Calculated properties

Fe5Sn (P-3m1) was studied in r2SCAN+rVV10, where its magnetic moment per formula unit equals 12.97 μB.
Within r2SCAN+rVV10, Ca2TeCl2 (P-3m1) is found to have a net magnetic moment of 0.00 μB/formula unit.
NiS2F2 (C2/m) was studied in OFR2 (remark: another spin order may be lower), where its net moment per formula unit equals 1.79 μB.
LiCuF6 (R-3) was studied in r²SCAN, where its net magnetic moment equals 0.00 μB/formula unit.
Within r²SCAN, BaSr4 (R-3m) is found to have a total spin moment of 1.39 μB/formula unit.
layered Li2MnO3 was studied in r2SCAN+U (remark: the magnetic order is undecided), where its magnetic moment per formula unit equals 0.00 μB.
Within r²SCAN, CoPd2Pt2 (P2/m) is found to have a net moment per formula unit of 3.54 μB.
rosiaite-type SrSb2O6 was studied in r²SCAN, where its net moment per formula unit equals 0.00 μB.
Within HSE, Sr2ZnCuO4 (Amm2) (remark: another spin order may be lower) is found to have a magnetic moment of 1.00 μB per formula unit.
Within r²SCAN, La3Zr5Ta2 (P2/m) is found to have a net magnetic moment per formula unit of 0.00 μB.
Within r2SCAN+rVV10, SrBeH4 (I41/amd) is found to have a net moment of 0.00 μB per formula unit.
CsKFe2I8 (C2/m) was studied in r2SCAN+U+rVV10, where its net magnetic moment equals 0.00 μB/formula unit.
Within r2SCAN+rVV10, Tl4AgTe2I (I4/mcm) is found to have a magnetic moment of 0.00 μB per formula unit.
Sr2MoO5 (P1) was studied in HSE, where its magnetic moment equals 0.00 μB/formula unit.
Within LDA, CrFeC2 (P-6m2) (remark: another spin order may be lower) is found to have a magnetic moment per formula unit of 1.94 μB.
Ca2AuBi (Fm-3m) was studied in r²SCAN, where its total spin moment per formula unit equals 0.00 μB.
CuZnP2O7 (C2) was studied in GGA-PBEsol (remark: other calculations of this phase find no net moment), where its net magnetic moment per formula unit equals 1.00 μB.
Within HSE06+D3, SnO (Cmce) is found to have a net moment per formula unit of 0.00 μB.
Within r2SCAN+rVV10, Li2PdCl6 (P-31m) is found to have a magnetic moment per formula unit of 0.00 μB.
Within r²SCAN, NaTiSe2 (R-3m) (remark: the magnetic order is undecided) is found to have a total spin moment of 0.00 μB per formula unit.
Fe5Co6Ga (Cmmm) was studied in vdW-DF-cx (remark: another spin order may be lower), where its total spin moment equals 22.92 μB/formula unit.
Cs2ZnCl2F2 (Pnma) was studied in r2SCAN+rVV10, where its net magnetic moment per formula unit equals 0.00 μB.
Ga10Si2O19 (Cmc21) was studied in r²SCAN, where its total spin moment per formula unit equals 0.00 μB.
UMnZn2 (P21/m) was studied in r²SCAN, where its net magnetic moment per formula unit equals 0.27 μB.